Simulation summary

When Sc5NbC4 (C2/m) is calculated with r2SCAN meta-GGA, the ΔE_hull is 18 meV/atom, the cohesive energy E_c is 6.35 eV per atom, the density of states at the Fermi level is 0.32 per eV per atom, the bare Sommerfeld coefficient is 7.5 mJ/(mol K²) and the volumetric mass density is 4.07 g/cm³.

When SrAgSb (P-62m) is calculated with r2SCAN+rVV10, the ΔE_hull is 57 meV/atom, the cohesive energy E_c is 3.45 eV per atom, the density of states at the Fermi level is 0.003 per eV per atom, the bare Sommerfeld coefficient is 0.024 mJ/(mol K²), the volumetric mass density is 6.53 g/cm³ and the formation energy with SOC is -0.812 eV per atom.

When Sc4Hf4Zr (C2/m) is calculated with r2SCAN meta-GGA, the ΔE_hull is 46 meV/atom, the cohesive energy E_c is 5.21 eV per atom, the density of states at the Fermi level is 0.94 per eV per atom, the bare Sommerfeld coefficient is 19.89 mJ/(mol K²), the volumetric mass density is 7.79 g/cm³ and the formation energy with SOC is 0.036 eV per atom.

When SrAg2Zn10 (Fmmm) is calculated with r2SCAN meta-GGA, the ΔE_hull is 101 meV/atom, the cohesive energy E_c is 1.81 eV per atom, the density of states at the Fermi level is 0.37 per eV per atom, the bare Sommerfeld coefficient is 11.3 mJ/(mol K²) and the volumetric mass density is 7.30 g/cm³.

We ran r2SCAN+U on CsMg4Mn6O15 (Im-3m) and found that its ΔE_hull is 0.0 meV/atom, its density of states at the Fermi level is 0.04 per eV per atom, its bare Sommerfeld coefficient is 2.9 mJ/(mol K²) and its volumetric mass density is 4.61 g/cm³.

When Fr2KCdF6 (Fm-3m) is calculated with r2SCAN meta-GGA, the ΔE_hull is 0.0 meV/atom, the density of states at the Fermi level is 0.78 per eV per atom, the bare Sommerfeld coefficient is 18.4 mJ/(mol K²), the volumetric mass density is 5.74 g/cm³ and the formation energy with SOC is -2.537 eV per atom.

We ran r2SCAN meta-GGA on La3CrC3 (Cmcm) and found that its ΔE_hull is 48 meV/atom, its cohesive energy E_c is 5.65 eV per atom, its density of states at the Fermi level is 0.33 per eV per atom, its bare Sommerfeld coefficient is 5.53 mJ/(mol K²) and its volumetric mass density is 6.33 g/cm³.

We ran r2SCAN meta-GGA on La2Rh3AuSn4 (P-4m2) and found that its ΔE_hull is 33 meV/atom, its cohesive energy E_c is 4.83 eV per atom, its density of states at the Fermi level is 0.66 per eV per atom, its bare Sommerfeld coefficient is 15.5 mJ/(mol K²), its volumetric mass density is 9.30 g/cm³ and its formation energy with SOC is -0.764 eV per atom.